First-principles data

With HSE06 hybrid DFT, we obtain for C4H8BF4N5 (space group P-1) a theoretical least direct gap of 5.24 eV and a theoretical band gap with spin-orbit coupling of 5.18 eV.